Simulation summary

formula  space group  system  theory  result
trigonal Cd5HgTe6  P31m  -  Stillinger-Weber (force field)  elastic constant C44 17.25 GPa; Poisson's ratio (Hill average) 0.306; longitudinal speed of sound in a polycrystal 3.299 km/s; transverse speed of sound in a polycrystal 1.744 km/s; elastic Debye temperature 179.2 K
BaCa3O4  P63/mmc  -  rigid-ion Morse (force field)  elastic constant C44 42.62 GPa; highest zone-centre vibration of the computed cell 642.1 cm⁻¹; Poisson's ratio (Hill average) 0.288; longitudinal speed of sound in a polycrystal 5.738 km/s; transverse speed of sound in a polycrystal 3.128 km/s; elastic Debye temperature 415.0 K
rhombohedral MgNiC2O6  R-3  -  MACE-MPA-0 (machine-learned potential)  elastic constant C44 51.46 GPa; Poisson's ratio (Hill average) 0.256; longitudinal speed of sound in a polycrystal 7.539 km/s; transverse speed of sound in a polycrystal 4.316 km/s; elastic Debye temperature 675.7 K
hexagonal Hf2ZrNbN4  P-6m2  -  PET-MAD-S 1.6 (machine-learned potential)  elastic constant C44 156.9 GPa; Poisson's ratio (Hill average) 0.193; longitudinal speed of sound in a polycrystal 6.565 km/s; transverse speed of sound in a polycrystal 4.048 km/s; elastic Debye temperature 590.6 K
Cd3Hg3S2Se4  P3m1  -  SevenNet-0 (machine-learned potential)  elastic constant C44 10.42 GPa; Poisson's ratio (Hill average) 0.377; longitudinal speed of sound in a polycrystal 3.108 km/s; transverse speed of sound in a polycrystal 1.382 km/s; elastic Debye temperature 150.9 K
hexagonal Zr4C2AsSe  P-6m2  -  PET-MAD-S 1.6 (machine-learned potential)  elastic constant C44 121.6 GPa; Poisson's ratio (Hill average) 0.216; longitudinal speed of sound in a polycrystal 6.435 km/s; transverse speed of sound in a polycrystal 3.872 km/s; elastic Debye temperature 501.4 K
tetragonal Cu2ZnCl4  I-42m  -  PET-OMat-S (machine-learned potential)  elastic constant C44 14.59 GPa; Poisson's ratio (Hill average) 0.309; longitudinal speed of sound in a polycrystal 3.179 km/s; transverse speed of sound in a polycrystal 1.671 km/s; elastic Debye temperature 196.7 K
tetragonal ordered CuCd0.5Zn0.5O2  I-42m  -  PET-OMat-S (machine-learned potential)  elastic constant C44 21.43 GPa; Poisson's ratio (Hill average) 0.351; longitudinal speed of sound in a polycrystal 5.261 km/s; transverse speed of sound in a polycrystal 2.518 km/s; elastic Debye temperature 373.2 K
tetragonal CuIn2SbSe2  I-4m2  with the lattice vectors of CuIn2AsSe2  MACE-MPA-0 (machine-learned potential)  elastic constant C44 24.73 GPa; Poisson's ratio (Hill average) 0.386; longitudinal speed of sound in a polycrystal 3.819 km/s; transverse speed of sound in a polycrystal 1.645 km/s; elastic Debye temperature 184.8 K
tetragonal CaPtN  P42/mmc  -  PET-MAD-S 1.6 (machine-learned potential)  elastic constant C44 28.05 GPa; Poisson's ratio (Hill average) 0.319; longitudinal speed of sound in a polycrystal 4.562 km/s; transverse speed of sound in a polycrystal 2.351 km/s; elastic Debye temperature 305.4 K
tetragonal YMn2Ga2  P4/nmm  -  SevenNet-0 (machine-learned potential)  elastic constant C44 16.25 GPa; Poisson's ratio (Hill average) 0.389; longitudinal speed of sound in a polycrystal 3.169 km/s; transverse speed of sound in a polycrystal 1.352 km/s; elastic Debye temperature 174.1 K
rhombohedral ordered Cd0.25Zn0.75Se0.75Te0.25  R3m  -  PET-MAD-S 1.6 (machine-learned potential)  elastic constant C44 20.54 GPa; Poisson's ratio (Hill average) 0.304; longitudinal speed of sound in a polycrystal 3.932 km/s; transverse speed of sound in a polycrystal 2.088 km/s; elastic Debye temperature 235.7 K
hexagonal Hf4CuGeC2  P-6m2  -  DFT-PBEsol  elastic constant C44 13.94 GPa; Poisson's ratio (Hill average) 0.373
tetragonal MnCu2Ag2ZnAl2  P4/mmm  superlattice with 2/2 periodicity  PET-OMat-S (machine-learned potential)  elastic constant C44 60.64 GPa; Poisson's ratio (Hill average) 0.364; longitudinal speed of sound in a polycrystal 4.467 km/s; transverse speed of sound in a polycrystal 2.066 km/s; elastic Debye temperature 283.0 K
rhombohedral LaBiTiAlO6  R3  -  MACE-MPA-0 (machine-learned potential)  elastic constant C44 59.34 GPa; Poisson's ratio (Hill average) 0.350; longitudinal speed of sound in a polycrystal 5.531 km/s; transverse speed of sound in a polycrystal 2.659 km/s; elastic Debye temperature 389.3 K
Be2HgZnSe4  P3m1  -  PET-OMat-S+D3(BJ) (machine-learned potential)  elastic constant C44 15.79 GPa; Poisson's ratio (Hill average) 0.331; longitudinal speed of sound in a polycrystal 4.009 km/s; transverse speed of sound in a polycrystal 2.017 km/s; elastic Debye temperature 243.9 K